[r²SCAN+rVV10] hexagonal niobium diselenide (NbSe2) in P63/mmc, #194: E_above_hull = 21 meV per atom, cohesive energy = 5.05 eV atom⁻¹, total DOS at the Fermi energy = 0.49 per eV per atom, unenhanced Sommerfeld coefficient γ = 3.48 mJ/(mol K²), ρ_calc = 6.30 g/cc [experiment: NbSe2 (2H, P63/mmc): Sommerfeld coefficient 18.51 mJ/(mol K²); NbSe2 (hexagonal, P63/mmc): density 6.3 g/cm³ (298 K)]
[DFT-r2SCAN] Ni6GaB2 in Immm: E_above_hull = 51 meV per atom, cohesive energy = 5.06 eV atom⁻¹, total DOS at the Fermi energy = 0.41 per eV per atom, unenhanced Sommerfeld coefficient γ = 8.64 mJ/(mol K²), ρ_calc = 8.51 g/cc
[DFT-r2SCAN] tetragonal MgMn2Au4Al in P4/mmm, #123: E_above_hull = 23 meV per atom, cohesive energy = 3.60 eV atom⁻¹, total DOS at the Fermi energy = 0.31 per eV per atom, unenhanced Sommerfeld coefficient γ = 5.84 mJ/(mol K²), ρ_calc = 11.91 g/cc, E_form (SOC) = -0.432 eV atom⁻¹
[r²SCAN+rVV10] amorphous Si92H8 at 2.414 g/cm³ (remark: a learned potential made the glass): S_vib at room temperature = 2.36 k_B per atom, zero-point vibrational energy (ZPVE) = 70.9 meV per atom
[PBEsol+DMFT] cubic Co7Al in Fm-3m, #225: electronic specific-heat coefficient γ = 91.44 mJ/(mol K²)
[DFT-r2SCAN] hexagonal Sr2PdIn3 in P63/mmc, #194: E_above_hull = 68 meV per atom, cohesive energy = 3.08 eV atom⁻¹, total DOS at the Fermi energy = 0.43 per eV per atom, unenhanced Sommerfeld coefficient γ = 6.12 mJ/(mol K²), ρ_calc = 6.64 g/cc
[DFT-r2SCAN] tetragonal SrNiPdSn2 in I-4m2, #119: E_above_hull = 56 meV per atom, cohesive energy = 3.95 eV atom⁻¹, total DOS at the Fermi energy = 0.58 per eV per atom, unenhanced Sommerfeld coefficient γ = 6.80 mJ/(mol K²), ρ_calc = 7.14 g/cc, E_form (SOC) = -0.530 eV atom⁻¹
[DFT-r2SCAN] tetragonal Rh4Ir5 in I4/mmm, #139: E_above_hull = 2 meV per atom, cohesive energy = 6.40 eV atom⁻¹, total DOS at the Fermi energy = 0.90 per eV per atom, unenhanced Sommerfeld coefficient γ = 19.08 mJ/(mol K²), ρ_calc = 18.11 g/cc, E_form (SOC) = -0.037 eV atom⁻¹
[DFT-r2SCAN] ScCo3Ge2 in C2/m: E_above_hull = 59 meV per atom, cohesive energy = 4.67 eV atom⁻¹, total DOS at the Fermi energy = 0.42 per eV per atom, unenhanced Sommerfeld coefficient γ = 5.94 mJ/(mol K²), ρ_calc = 7.26 g/cc
[r²SCAN, quasi-harmonic to first order, at constant pressure, with the electrons' part, if any] tetragonal Al2WN4 in I-42d, #122: heat capacity at constant pressure at room temperature (r2SCAN) = 112.7 J/(mol K)
[DFT-r2SCAN] cubic ZrFeNi4 in F-43m, #216: E_above_hull = 65 meV per atom, cohesive energy = 5.09 eV atom⁻¹, total DOS at the Fermi energy = 0.47 per eV per atom, unenhanced Sommerfeld coefficient γ = 6.66 mJ/(mol K²), ρ_calc = 8.42 g/cc
[DFT-r2SCAN] Cu2PtSe4 in Imma: E_above_hull = 51 meV per atom, cohesive energy = 3.63 eV atom⁻¹, total DOS at the Fermi energy = 0.49 per eV per atom, unenhanced Sommerfeld coefficient γ = 8.12 mJ/(mol K²), ρ_calc = 7.60 g/cc, E_form (SOC) = -0.260 eV atom⁻¹